Rb4Pb3Sn in P-43n was studied in r2SCAN+rVV10, where its average volume per atom equals 44.1 Å3/atom.
Cu2Ge in P4/nmm (in the unit cell of Cu2Sb) was studied in GGA-PBEsol, where its N(E) within ~0.2 eV of E_F equals 0.399 states/eV per atom.